- Mn1 Pt4 Zn3 (I4/mmm, #139): DFT-r2SCAN states at the Fermi level 0.21 per eV per atom
- Hf2 Mg1 N6 Nb3 (C2/m, #12): DFT-r2SCAN states at the Fermi level 0.33 per eV per atom
- Ba2 Ca4 Sr3 (C2/m, #12): DFT-r2SCAN states at the Fermi level 1.33 per eV per atom
- Ca2TaPt3Ge4 (P-4m2): DFT-r2SCAN states at the Fermi level 0.36 per eV per atom